First-principles data

Compound & Space group & Case & Method & Net magnetic moment [μB per atom] \\
\hline
CoCrO4H2 & P-3m1 & - & r2SCAN+U & 0.00 \\
Rh2B & P42/mnm & - & HSE06 & 0.31 \\
Co4MnNi3B4 & Amm2 & - & HSE06 & 0.84 \\
In2Hf7N8 & P-6m2 & - & r2SCAN & 0.00 \\
Y2RhSi2 & C2/m & - & r2SCAN & 0.12 \\
Ca2ScMoO6 & P21/c & - & r2SCAN+U & 0.10 \\
HfMoC2 & R3m & - & r2SCAN & 0.00 \\
CoTa2S6 & Pm & - & r2SCAN+rVV10 & 0.00 \\
Sc4Fe7Ge6 & Im-3m & - & r2SCAN & 0.49 \\
BaSr15 & P4/mmm & - & r2SCAN & 0.18 \\
MnPt7Ge2 & I4/mmm & (100)-oriented surface, 5.9-Å-thick slab & HSE06 & 0.49 \\
Ga8BiAs6N & F-43m & - & r2SCAN & 0.00 \\